Computed values

K2TiF5 (space group Immm), (100) surface, 8.0 Å film by HSE06 hybrid DFT => computed energy gap 2.61 eV
AgNaIn2Te4 (space group I-42m) by r2SCAN meta-GGA => computed energy gap 0.64 eV
sodium tetrathiosilicate (Na₄SiS₄) (space group P-42₁c, No. 114) by HSE06 hybrid DFT => computed energy gap 3.92 eV
HfZn₃AlGa₂ (space group C2/m, No. 12), C2/m site ordering, fraction of unlike pairs = 67% by DFT (PBEsol) => computed energy gap 0.00 eV
La5Ga4Al (space group P4/mmm) by r2SCAN meta-GGA => computed energy gap 0.00 eV
tephroite (dimanganese silicate) by B3LYP => computed energy gap 4.02 eV
(10-11)-oriented MgFe₆Ge₆ surface (space group P6/mmm, No. 191), 3.8 Å thick film by DFT (PBEsol) => computed energy gap 0.00 eV
Na₂SnBrI₃ (space group I4mm, No. 107) by evGW0@PBEsol => computed energy gap 1.82 eV
dilithium oxide (Li₂O) (space group Fm-3m, No. 225) by GW (G0W0@r²SCAN) => computed energy gap 8.20 eV; vs lab value: band gap = 8.0 eV (single crystal)
alpha-trilithium borate by r²SCAN0 => computed energy gap 8.53 eV
C4H6Cl4N2Te (space group P-1) by HSE06 hybrid DFT => computed energy gap 4.23 eV
AgAl3As2Se2 (space group P-4m2) by HSE06 hybrid DFT => computed energy gap 2.09 eV